First-principles data

r2SCAN+rVV10 run on Cs2ThBr6 in P-3m1 finished: field gradient Vzz (Cs) = -1.08 ×10²¹ V/m², field gradient's asymmetry (Cs) = 0.00, quadrupole coupling size (Cs) = 0.089 MHz, highest NQR line (Cs) = 0.019 MHz, field gradient Vzz (Th) = 5.12 ×10²¹ V/m², field gradient's asymmetry (Th) = 0.00
r2SCAN run on Cu2MgCr4S8 in R-3m finished: field gradient Vzz (Cu) = -1.84 ×10²¹ V/m², field gradient's asymmetry (Cu) = 0.00, quadrupole coupling size (Cu) = 9.77 MHz, highest NQR line (Cu) = 4.89 MHz, field gradient Vzz (Mg) = -1.49 ×10²¹ V/m², field gradient's asymmetry (Mg) = 0.00
r2SCAN run on NiCd in Fd-3m finished: field gradient Vzz (Cd) = -7.39 ×10²¹ V/m², field gradient's asymmetry (Cd) = 0.93
r2SCAN run on MgRhGa2 in P21/c finished: field gradient Vzz (Mg) = -1.16 ×10²¹ V/m², field gradient's asymmetry (Mg) = 0.26, quadrupole coupling size (Mg) = 5.56 MHz, highest NQR line (Mg) = 1.65 MHz, field gradient Vzz (Rh) = -2.11 ×10²¹ V/m², field gradient's asymmetry (Rh) = 0.73
r2SCAN run on SrMg2Sn2 in P21/m finished: field gradient Vzz (Sr) = 2.61 ×10²¹ V/m², field gradient's asymmetry (Sr) = 0.06, quadrupole coupling size (Sr) = 19.3 MHz, highest NQR line (Sr) = 3.21 MHz
r2SCAN run on AcAgOSe in P4/nmm finished: field gradient Vzz (Ag) = -1.30 ×10²¹ V/m², field gradient's asymmetry (Ag) = 0.00, field gradient Vzz (Ac) = 22.7 ×10²¹ V/m², field gradient's asymmetry (Ac) = 0.00, field gradient Vzz (O) = 0.40 ×10²¹ V/m², field gradient's asymmetry (O) = 0.00
r2SCAN+U run on SrCu3Rh4O12 in Im-3 finished: field gradient Vzz (Sr) = 0.00 ×10²¹ V/m², field gradient Vzz (Cu) = -7.17 ×10²¹ V/m², field gradient's asymmetry (Cu) = 0.16, quadrupole coupling size (Cu) = 38.1 MHz, highest NQR line (Cu) = 19.2 MHz, field gradient Vzz (Rh) = 7.25 ×10²¹ V/m²
r2SCAN run on Y2RuZn in P4/mmm finished: field gradient Vzz (Zn) = 0.67 ×10²¹ V/m², field gradient's asymmetry (Zn) = 0.00, quadrupole coupling size (Zn) = 1.97 MHz, highest NQR line (Zn) = 0.590 MHz